We ran r2SCAN+U on Cl6 In1 Na1 Np1 (P$\bar{3}$1c, #163) and found that its electrons per atom (filled shells, In 5s) is 1.9, its band centre from the valence band top (filled shells, In 5s) is -1.74 eV, its electrons per atom (filled shells, In 5p) is 0.6, its electrons per atom (filled shells, Np 6d) is 2.1, its electrons per atom (filled shells, Np 5f) is 3.8 and its band centre from the valence band top (filled shells, Np 5f) is -1.70 eV. When La4Ga6O15 (Ima2) is calculated with r2SCAN, the electrons per atom (filled shells, Ga 4p) is 0.7, the band centre from the valence band top (filled shells, Ga 4p) is -3.30 eV, the electrons per atom (filled shells, O 2p) is 4.9 and the band centre from the valence band top (filled shells, O 2p) is -2.17 eV. When Mg4RhIrSn2 (P-6m2) is calculated with r2SCAN, the electrons per atom (filled shells, Sn 5p) is 3.4 and the band centre from the Fermi level (filled shells, Sn 5p) is -3.12 eV. When SrPd4Si4 (P42/nmc) is calculated with r2SCAN, the electrons per atom (filled shells, Pd 4d) is 9.3, the band centre from the Fermi level (filled shells, Pd 4d) is -4.17 eV, the electrons per atom (filled shells, Si 3p) is 3.0 and the band centre from the Fermi level (filled shells, Si 3p) is -4.04 eV.